Computed values

Task: estimate the r2SCAN with spin–orbit coupling result for ScMgCo [Cmcm, No. 63].
Answer: μ_orb of Sc (spins ∥ b) -0.005 μB, μ_orb of Co (spins ∥ b) 0.058 μB, Sc orbital moment for magnetization along the a axis -0.004 μB and Co orbital moment for magnetization along the a axis 0.049 μB

Task: estimate the r2SCAN with spin–orbit coupling result for V3Cr3Ga2 [R32, No. 155].
Answer: orbital moment per V atom (M ∥ c) -0.020 μB and V orbital moment for magnetization along the a axis -0.021 μB

Task: estimate the r2SCAN with spin–orbit coupling result for Cs2AgF4 [Cmce, No. 64].
Answer: Ag orbital moment for magnetization along the a axis 0.056 μB and μ_orb of Ag (spins ∥ b) 0.103 μB

Task: estimate the r2SCAN with spin–orbit coupling result for VPt6Al [P4/mmm, No. 123].
Answer: orbital moment per V atom (M ∥ c) 0.048 μB and V orbital moment for magnetization along the a axis 0.037 μB

Q: What does r2SCAN with spin–orbit coupling give for Y2CoSi [Amm2]?
A: The orbital moment per Co atom (M ∥ c) is 0.090 μB and the Co orbital moment for magnetization along the a axis is 0.076 μB.

Q: What does r2SCAN with spin–orbit coupling give for NiMn2N2 [I4/mmm, No. 139]?
A: The orbital moment per Ni atom (M ∥ c) is 0.009 μB and the μ_orb of Ni (spins ∥ [110]) is 0.007 μB.

Task: estimate the r2SCAN with spin–orbit coupling result for LaMnIrGe2 [I-4m2, No. 119].
Answer: orbital magnetic moment of iridium with spins along [1 0 −0.02] 0.004 μB

Q: What does r2SCAN with spin–orbit coupling give for TaFeRhPt [Pmmm]?
A: The Ta orbital moment for magnetization along the a axis is -0.041 μB, the μ_orb of Ta (spins ∥ b) is -0.043 μB and the μ_orb of Fe (spins ∥ b) is 0.076 μB.

Task: estimate the r2SCAN with spin–orbit coupling result for Ti3Te [Pm-3m].
Answer: μ_orb of Ti (spins ∥ [111]) -0.006 μB and μ_orb of Ti (spins ∥ [1 −1 0]) -0.004 μB

Q: What does r2SCAN with spin–orbit coupling give for VFePt3 [C2/c, No. 15]?
A: The μ_orb of V (spins ∥ b) is 0.043 μB.

Q: What does r2SCAN with spin–orbit coupling give for Fe21Al2B6 [Fm-3m, No. 225]?
A: The Al orbital moment for magnetization along the a axis is 0.003 μB.

Q: What does r2SCAN with spin–orbit coupling give for La2CrC2 [P4_2/mnm, No. 136]?
A: The orbital moment per Cr atom (M ∥ c) is -0.016 μB and the Cr orbital moment for magnetization along the a axis is -0.012 μB.

Q: What does r2SCAN with spin–orbit coupling give for ZrRu2 [Fd-3m, No. 227]?
A: The μ_orb of Zr (spins ∥ [1 −1 −1]) is -0.002 μB and the μ_orb of Zr (spins ∥ [110]) is 0.000 μB.

Task: estimate the r2SCAN with spin–orbit coupling result for Fe2MnGe [F-43m].
Answer: Mn orbital moment for magnetization along the a axis 0.013 μB

Q: What does r2SCAN with spin–orbit coupling give for ScZrFeCo [P4mm, No. 99]?
A: The orbital moment per Zr atom (M ∥ c) is -0.003 μB, the orbital moment per Co atom (M ∥ c) is 0.043 μB, the Zr orbital moment for magnetization along the a axis is -0.002 μB and the Co orbital moment for magnetization along the a axis is 0.043 μB.

Task: estimate the r2SCAN with spin–orbit coupling result for CuNi6S8 [R-3].
Answer: orbital moment per Ni atom (M ∥ c) 0.016 μB